Calculated properties

compound  symmetry  system  method  result
TlPbTe2Cl2  P4mm  wavelength: 1550, thickness: 10  r²SCAN  minimum plasma energy over polarizations 0.08 eV; second-highest principal plasma energy divided by the highest 1; spectral width of the transparent region above the lowest plasmon frequency 0.00 eV; optical reflectivity at a wavelength of 1550 nm 70 %; localised surface plasmon Q factor (−ε_1/ε_2) for 1550 nm light 3.82; L* 72
ScYGaN3  P3m1  -  GGA-PBEsol  directionally averaged hole effective mass (harmonic mean) 0.611 m0; Voigt–Reuss–Hill shear modulus 80.43 GPa; Young's modulus (Voigt–Reuss–Hill average) 212.1 GPa; single-crystal elastic constant C11 347.1 GPa; single-crystal elastic constant C12 140.1 GPa